{"formula": "Al2CS", "sg": "No. 164", "xc": "r²SCAN+rVV10, harmonic", "lowest optical phonon at Γ (negative if imaginary) by r2SCAN [cm⁻¹]": 96, "highest phonon at Γ without the LO shift by r2SCAN [cm⁻¹]": 882, "lowest phonon among the waves that double the cell (negative if imaginary) by r2SCAN [cm⁻¹]": 21, "most imaginary phonon (negative, or 0 if there is none) by r2SCAN [cm⁻¹]": 0, "top of the phonon spectrum by r2SCAN [cm⁻¹]": 896, "mean phonon frequency by r2SCAN [cm⁻¹]": 407}
{"formula": "stannite Ag2CdGeSe4", "sg": "I-42m", "xc": "r²SCAN+rVV10, harmonic", "lowest optical phonon at Γ (negative if imaginary) by r2SCAN [cm⁻¹]": 20, "highest phonon at Γ without the LO shift by r2SCAN [cm⁻¹]": 272, "lowest phonon among the waves that double the cell (negative if imaginary) by r2SCAN [cm⁻¹]": -12, "most imaginary phonon (negative, or 0 if there is none) by r2SCAN [cm⁻¹]": -12, "top of the phonon spectrum by r2SCAN [cm⁻¹]": 283}
{"formula": "Mg2Zn3TeS4", "sg": "I-4m2", "xc": "r²SCAN, harmonic", "lowest optical phonon at Γ (negative if imaginary) by r2SCAN [cm⁻¹]": 45, "highest phonon at Γ without the LO shift by r2SCAN [cm⁻¹]": 387, "lowest phonon among the waves that double the cell (negative if imaginary) by r2SCAN [cm⁻¹]": 20, "top of the phonon spectrum by r2SCAN [cm⁻¹]": 387, "mean phonon frequency by r2SCAN [cm⁻¹]": 205, "ratio of the lowest phonon gap's upper edge to its lower (1 if there is no gap) by r2SCAN": 1}
{"formula": "CuBeAlSi2S7", "sg": "P31", "xc": "r²SCAN, harmonic", "lowest optical phonon at Γ (negative if imaginary) by r2SCAN [cm⁻¹]": 45, "highest phonon at Γ without the LO shift by r2SCAN [cm⁻¹]": 632, "lowest phonon among the waves that double the cell (negative if imaginary) by r2SCAN [cm⁻¹]": 25, "most imaginary phonon (negative, or 0 if there is none) by r2SCAN [cm⁻¹]": 0, "top of the phonon spectrum by r2SCAN [cm⁻¹]": 636, "mean phonon frequency by r2SCAN [cm⁻¹]": 298}
{"formula": "full-Heusler Sr2AuBi", "xc": "r²SCAN+rVV10, harmonic", "lowest optical phonon at Γ (negative if imaginary) by r2SCAN [cm⁻¹]": 41, "highest phonon at Γ without the LO shift by r2SCAN [cm⁻¹]": 119, "lowest phonon among the waves that double the cell (negative if imaginary) by r2SCAN [cm⁻¹]": 31, "most imaginary phonon (negative, or 0 if there is none) by r2SCAN [cm⁻¹]": 0, "top of the phonon spectrum by r2SCAN [cm⁻¹]": 151, "mean phonon frequency by r2SCAN [cm⁻¹]": 76}
{"formula": "CaPtGe2Te6", "sg": "R-3m", "xc": "r²SCAN+rVV10, harmonic", "lowest optical phonon at Γ (negative if imaginary) by r2SCAN [cm⁻¹]": 22, "highest phonon at Γ without the LO shift by r2SCAN [cm⁻¹]": 204, "lowest phonon among the waves that double the cell (negative if imaginary) by r2SCAN [cm⁻¹]": 13, "most imaginary phonon (negative, or 0 if there is none) by r2SCAN [cm⁻¹]": 0, "top of the phonon spectrum by r2SCAN [cm⁻¹]": 206, "mean phonon frequency by r2SCAN [cm⁻¹]": 110}
{"formula": "Ba3In4Bi4", "sg": "No. 71", "xc": "r²SCAN+rVV10, harmonic", "lowest optical phonon at Γ (negative if imaginary) by r2SCAN [cm⁻¹]": -7, "highest phonon at Γ without the LO shift by r2SCAN [cm⁻¹]": 111, "lowest phonon among the waves that double the cell (negative if imaginary) by r2SCAN [cm⁻¹]": -7, "top of the phonon spectrum by r2SCAN [cm⁻¹]": 115}